crystal  symmetry  theory  result
lead calcium tin oxide (PbCaSn<sub>2</sub>O<sub>6</sub>)  #123  MACE-MPA-0 (machine-learned potential)  cell volume V 136.6 Å³; number of formula units Z 1
sodium copper sulfide (NaCuS)  #194  PET-OMat-S+D3(BJ) (machine-learned potential)  cell volume V (Z = 2) 100.6 Å³
copper tantalum molybdenum oxide (CuTa<sub>8</sub>Mo<sub>7</sub>O<sub>32</sub>)  #69  r2SCAN+U  cell volume V (Z = 4) 2281 Å³; volume per atom 11.88 Å³
barium ruthenium oxide (Ba<sub>3</sub>RuO<sub>6</sub>)  #12  GGA-PBEsol  cell volume V 324.5 Å³; number of formula units Z 2
zirconium niobium nitride (Zr<sub>5</sub>Nb<sub>2</sub>N<sub>7</sub>)  #12  PET-OMAD-S (machine-learned potential)  cell volume V (28 atoms) 319.8 Å³
strontium mercury silicide (SrHgSi)  #194  BEEF-vdW  cell volume V (Z = 2) 163.8 Å³
Cs6Se2ICl  P-6m2  LDA  cell volume V 484.2 Å³; number of formula units Z 1
cinnabar mercury telluride  -  r2SCAN+D4  cell volume V (6 atoms) 188.9 Å³; volume per atom 31.48 Å³